{"formula": "Ti2CrN", "sg": "P63/mmc", "xc": "PET-OMat-S (machine-learned potential)", "elastic constant C11 [GPa]": 98.43, "elastic constant C12 [GPa]": 285.5, "elastic constant C13 [GPa]": 102.9, "elastic constant C33 [GPa]": 315.4, "elastic constant C44 [GPa]": 17.73}